DFT results

r2SCAN+rVV10 run on BL TiS₂ finished: interlayer normal stiffness = 70.7 GPa/nm, shear stiffness Ks = 22.5 GPa/nm, interlayer gap between outermost atomic planes = 2.950 angstrom